At the r2SCAN+U level, Cu2MgHfO4 (space group C2/m, No. 12) shows a total spin moment of 0.00 μB/formula unit.
At the r2SCAN meta-GGA level, CaY2Sc (space group P4/mmm, No. 123) shows a magnetic moment per formula unit of 0.00 μB.
At the revPBE level, Fe3Co2Ni7 (space group P-4m2) (remark: another spin order may be lower) shows a total spin moment of 15.98 μB per formula unit.
According to DFT (PBEsol), YbRu2Si2 (space group I4/mmm) has a net magnetic moment of 0.00 μB per formula unit.
According to SCAN, TaCl3 (space group C2/m, No. 12) has a total spin moment of 0.00 μB per formula unit.
According to DFT (PBEsol), SrCuBr4 (space group I4/mcm) has a total spin moment of 0.45 μB per formula unit.
At the r2SCAN+rVV10 level, TbIr4B4 (space group P4_2/n, No. 86) (remark: 4f moments left out) shows a magnetic moment of 0.00 μB per formula unit.
According to r2SCAN meta-GGA, La4O5 (space group P2/m) has a total spin moment of 0.00 μB per formula unit.